Simulation summary

rVV10 gives trigonal ReMo3S4Te4 (No. 156) a unit cell volume (Z = 1) of 263.8 Å³. GGA-PBEsol gives CGe2Si7 (R3m) a unit cell volume (hexagonal axes, Z = 3) of 555.9 Å³. PET-OMat-S (machine-learned potential) gives monoclinic MgZn3O4 (No. 9) a unit cell volume of 395.5 Å³ and a number of formula units Z of 4. GGA-PBEsol gives monoclinic Sc8Rh4Co2NiPd (No. 10) a unit cell volume of 253.8 Å³ and a number of formula units Z of 1. GGA-PBEsol gives Li2O (Fm-3m) a unit cell volume (12 atoms) of 96.00 Å³. r²SCAN gives orthorhombic In3PAsSb (No. 44) a unit cell volume (12 atoms) of 355.7 Å³. GGA-PBEsol gives FePt2Zn (P4/mmm) a unit cell volume of 54.86 Å³, a number of atoms in the cell of 4 and a volume per atom of 13.71 Å³. PET-OMAD-S (machine-learned potential) gives lonsdaleite Si a unit cell volume (4 atoms) of 80.12 Å³. SOGGA gives trigonal Zr2PdAu3Al2 (No. 156) a unit cell volume of 140.8 Å³ and a number of atoms in the cell of 8. r²SCAN gives TiCuAl (Imma) a unit cell volume of 173.7 Å³ and a number of formula units Z of 4. GGA-PBEsol gives tetragonal RuCoPd2Si8 (No. 99) a unit cell volume (Z = 1) of 175.5 Å³. SCAN+rVV10 predicts that LiScInAl (Pmmm) has a unit cell volume (4 atoms) of 76.66 Å³. r2SCAN+rVV10 predicts that monoclinic PdICl (No. 14) has a unit cell volume of 327.1 Å³ and a number of formula units Z of 4. r2SCAN+rVV10 predicts that Gd2O2Te (I4/mmm) has a unit cell volume of 195.2 Å³ and a number of formula units Z of 2. HSE06 gives trigonal Al2Tl2OSe3 (No. 156) a unit cell volume (Z = 1) of 164.5 Å³ and a volume per atom of 20.56 Å³. r²SCAN gives orthorhombic YMn4Si2 (No. 65) a unit cell volume (14 atoms) of 191.5 Å³ and a volume per atom of 13.68 Å³.